monoclinic PdSc2O4 (space group #14) | r²SCAN | formation energy from the elements: -2.85 eV atom⁻¹
orthorhombic ordered Hf0.2Zr0.8 (space group #71), (010) in-plane biaxial strain of -2% | PET-MAD-S 1.6 (machine-learned potential) | wavenumber of the lowest-lying optical phonon at the Brillouin zone centre (negative if imaginary): 69.01 cm⁻¹
rhombohedral B5P3AsSb (space group #160) | PBE0 | calculated energy band gap: 1.48 eV
In3AlAsSb3 (space group Pm) | SOGGA | V/N: 31.2 A^3/atom
massicot (PbO), substitutional carbon on the oxygen site | r2SCAN+rVV10 with HSE06 band edges | charge-state transition level (+3/+4) referenced to the VBM: 0.57 eV | charge-state transition level (+3/+4) under the CBM: 2.38 eV | charge-state transition level (−2/−1) referenced to the VBM: 2.03 eV | charge-state transition level (−2/−1) under the CBM: 0.93 eV
monoclinic AgBi2S3Cl (space group #11), (001) in-plane biaxial strain of -2% | PET-OMAD-S (machine-learned potential) | energy relative to the unstrained structure: 3.870 meV atom⁻¹ | average in-plane stress (tensile positive): -1.442 GPa
hexagonal HfNiP (space group #194) | r²SCAN | N_5d(EF) of Hf in states/(eV·Hf atom): 0.83 | N_3d(EF) of Ni in states/(eV·Ni atom): 0.46 | N_3p(EF) of P in states/(eV·P atom): 0.096
monoclinic Tl2GeSe2S (space group #12) | HSE | calculated direct band gap: 2.14 eV | calculated band gap with SOC: 1.69 eV | calculated minimum vertical band gap in the presence of SOC: 2.02 eV
tetragonal Ti2RuAg2 (space group #139) | r²SCAN | formation energy from the elements: -0.23 eV atom⁻¹
cubic GeTe (space group #225) | AFQMC | crystal binding energy relative to isolated atoms: 3.103 eV atom⁻¹ [measured: GeTe (R3m): cohesive energy = 589 kJ/mol (heats of formation)]
rhombohedral Y2PS (space group #166) | r²SCAN | electric field gradient Vzz at Y: 0.51 ×10²¹ V/m² | asymmetry parameter η of the Y EFG tensor: 0.00 | electric field gradient Vzz at P: 0.58 ×10²¹ V/m² | asymmetry parameter η of the P EFG tensor: 0.00 | electric field gradient Vzz at S: -0.76 ×10²¹ V/m² | asymmetry parameter η of the S EFG tensor: 0.00
rhombohedral SnSb3 (space group #166) | r2SCAN+rVV10 | density: 6.72 g cm⁻³ | ΔE vs. competing phases: 4 meV atom⁻¹ | crystal binding energy relative to isolated atoms: 2.97 eV atom⁻¹ | total DOS at the Fermi energy: 0.28 per eV per atom